First-principles data

MnFeRhSi [F-43m, cubic]; r2SCAN; magnetization M 0.00 μB/atom